First-principles data

the CdC6O4Cl2·3H2O(010) surface (C2/c, No. 15) (outermost layer 2 H, subsurface a half-occupied layer of O4H4 and 2 Cl, from the bulk band edges) was studied in HSE06, where its CBM depth below vacuum equals 3.81 eV.